1. Co2InLa10Sn (I4/mmm): WC average DOS within approximately ±0.4 eV of the Fermi level 1.207 states/eV per atom
2. AgC2LiN2 (R-3m): DFT-PBEsol calculated Eg^dir 1.892 eV
3. Ca2O4Rh (Cmmm): DFT (r2SCAN) ΔEf -2.3 eV per atom
4. S2Sb2Te (R-3m), electron carriers: r2SCAN + SOC (remark: The undoped crystal's own electrons and holes change the coefficient by 10 μV/K or more up to 10¹⁹ per cm³ at 900 K, and the second set's often at heavier doping and lower temperature too. Those values hang on the gap, and on giving electrons and holes the same relaxation time. r2SCAN usually makes a gap too narrow. HSE06 gives these bands a gap of 1.08 eV) (PF/τ)_max (300 K) 14 ×10¹⁰ W/(m K² s), (PF/τ)_max (600 K) 39 ×10¹⁰ W/(m K² s), (PF/τ)_max (900 K) 70 ×10¹⁰ W/(m K² s)
5. BaNiPdO4 (Imma), (110) surface, ending in half a plane of Ba over 2 O: r2SCAN+U E_CBM − ESS (lowest unoccupied surface state) 0.76 eV, half the trace of the surface stress tensor (tensile positive) 1.6 N/m
6. Bi2ILuO4 (P4/mmm): DFT (r2SCAN) average Bader volume per Lu atom 11.8 Å3, average Bader volume per Bi atom 20.3 Å3, average Bader volume per O atom 13.3 Å3, average Bader volume per I atom 39.7 Å3
7. FeCu4S5 (I-4): DFT (r2SCAN) (remark: doubtful) maximum spin magnetic moment on a single atom 3.292 Bohr magnetons
8. Cu2ScY3 (Pmc21): DFT (r2SCAN) magnetic moment 0.0 μB/atom
9. tin monoxide (Pmn21), calculated at 300 K: r2SCAN+rVV10 3rd-order/2nd-order force ratio in percent for thermal displacements with classical statistics 19, four-phonon percentage of the total scattering rate of heat-carrying phonons 8, off-diagonal contribution to lattice thermal conductivity in percent 0.00
10. FeLa4Ni3O12 (P-1): r2SCAN+U magnetization 0.40 T, spin polarization at EF 100 %
11. wurtzite BeTe (P63mc): DFT (r2SCAN) highest longitudinal-optic (LO) polar mode frequency 495 cm^-1
12. Bi2(SeO3)3 (P21/c), (10-1) surface, ending in O over O and 2 Se, from the bulk band edges: DFT (r2SCAN) conduction band minimum below the vacuum level 2.8 eV
13. NaSTl (Pnma): DFT-PBEsol K0 31 GPa
14. MgS5Sn4 (R-3m): DFT-PBEsol single-crystal elastic constant C33 93.80 GPa, single-crystal elastic constant C44 47.54 GPa, isotropic Poisson ratio (VRH) 0.290, longitudinal sound velocity vl (polycrystalline) 4.641 km s⁻¹, polycrystalline transverse sound velocity 2.524 km s⁻¹, Debye temperature derived from elastic moduli 296.5 K
15. AlGe3Ni2 (C2221): DFT (r2SCAN) mean atomic volume 14 Å^3/atom
16. Fe8Mo3Zr (P3m1): DFT (r2SCAN) calculated Eg 0.0 eV
17. BeH6Rb4 (Cm): DFT (r2SCAN) E_hull 60 meV per atom, energy of cohesion 2.16 eV per atom, density 2.50 g cm⁻³
18. Bi2NiMnO6 (C2/c): r2SCAN+U root-mean-square displacement of Bi along one axis at 0 K 0.032 Å, root-mean-square displacement of Ni along one axis at 0 K 0.038 Å, root-mean-square displacement of Mn along one axis at 0 K 0.034 Å, root-mean-square displacement of O along one axis at 0 K 0.057 Å
19. zinc nitride (Ia-3), free holes: r2SCAN + SOC (remark: The undoped crystal's own electrons and holes change the coefficient by 10 μV/K or more up to 10¹⁹ per cm³ at 300 K, up to 10²⁰ at 600 K and up to 10²⁰ at 900 K, and the second set's often at heavier doping and lower temperature too. Those values, of which some even have their sign reversed, hang on the gap, and on giving electrons and holes the same relaxation time. r2SCAN usually makes a gap too narrow. HSE06 gives these bands a gap of 0.93 eV) thermopower S with 1e+18 carriers/cm³ at 900 K -72 uV/K, thermopower S with 1e+19 carriers/cm³ at 900 K -30 uV/K, thermopower S with 1e+20 carriers/cm³ at 900 K 264 uV/K, thermopower S with 1e+21 carriers/cm³ at 900 K 182 uV/K
20. CuGaMg2S4 (I-4): PET-OMAD-S (machine-learned potential) lowest zone-centre optic mode frequency (negative when imaginary) 90.95 cm^-1
21. C24H20N4 (I-42m): r2SCAN+rVV10 NN C–H separation 1.08 Å, smallest carbon–carbon separation d_min 1.37 Å, NN C–N separation 1.43 Å
22. beta-Ga2O3 (C2/m), Ti on Ga's site next to Zn on Ga's site: PBE0 (2+/+) CTL above the VBM 0.69 eV, (+/0) CTL above the VBM 0.98 eV, (0/-) CTL above the VBM 4.46 eV
23. Ca3YMn3O3(BO3)4 (Pm): r2SCAN+U average Bader volume per Ca atom 11.9 Å3, average Bader volume per Y atom 12.6 Å3, average Bader volume per Mn atom 7.8 Å3, average Bader volume per B atom 1.6 Å3, average Bader volume per O atom 13.9 Å3
24. ScB4N5 (I-4): DFT-PBEsol (remark: without LO-TO splitting) maximum zone-center phonon frequency (no LO-TO splitting) 1018 cm^-1